{"formula": "Ti2Ir2ZnSn2 intermetallic", "sg": "R3m", "xc": "r²SCAN with independent particles and HSE06's gap", "theoretical maximum solar cell efficiency for a film 30 nm thick [%]": 16.8}